Formula & Space group & Method & Remark & Result \\
\hline
Pb$_{3}$Si$_{3}$N$_{8}$ & R$\bar{3}$m, no. 166 & revPBE & - & unit cell volume (hexagonal axes) 508.2 Å³; number of formula units Z 3 \\
MnCo & R$\bar{3}$m, no. 166 & PBEsol & not the ground state; doubtful & unit cell volume (hexagonal axes) 60.33 Å³; number of formula units Z 3 \\
Y2Zr2GeSi & P4mm & PBEsol & - & volume of the conventional unit cell (6 atoms) 133.1 Å³ \\
Fe$_{2}$CuNi & P4/mmm, no. 123 & EAM (force field) & - & unit cell volume 46.59 Å³; number of formula units Z 1; volume per atom 11.65 Å³ \\
KNaS & Pnma, no. 62 & r2SCAN+rVV10 & - & conventional cell volume 293.6 Å³; number of formula units Z 4; volume per atom 24.47 Å³ \\
L12 ZrIr3 & Pm-3m & LDA & - & conventional cell volume (4 atoms) 60.29 Å³ \\
SrZn$_{2}$Ga$_{2}$ & P4/nmm, no. 129 & r2SCAN & - & volume of the unit cell (Z = 2) 201.8 Å³; volume per atom 20.18 Å³ \\
Y2S3 & P-3m1 & SevenNet-0 (machine-learned potential) & - & conventional cell volume (Z = 1) 117.5 Å³ \\
CaCu$_{2}$Ga & R$\bar{3}$m, no. 166 & r2SCAN & - & unit cell volume (hexagonal axes) 226.4 Å³; number of formula units Z 3 \\
YbBr2 & Pnnm & SCAN+rVV10 & - & cell volume V (6 atoms) 182.3 Å³ \\
MgSc$_{2}$O$_{4}$ & Fd$\bar{3}$m, no. 227 & r2SCAN & - & unit cell volume (56 atoms) 669.2 Å³ \\
Co$_{2}$RuAl & Fm$\bar{3}$m, no. 225 & PBEsol & - & conventional cell volume 192.3 Å³; number of atoms in the cell 16 \\
Pb2HfO6 & P42/mnm & r2SCAN & - & unit cell volume 244.1 Å³; number of atoms in the cell 18; volume per atom 13.56 Å³ \\
NbCo$_{4}$Al & F$\bar{4}$3m, no. 216 & LDA & - & cell volume V 276.3 Å³; number of atoms in the cell 24; volume per atom 11.51 Å³ \\
LiGaSTe & Cc, no. 9 & PET-MAD-S 1.6 (machine-learned potential) & - & volume of the conventional unit cell (Z = 4) 393.7 Å³ \\
transjordanite (dinickel phosphide) & - & PBEsol & - & unit cell volume 96.88 Å³; number of formula units Z 3 \\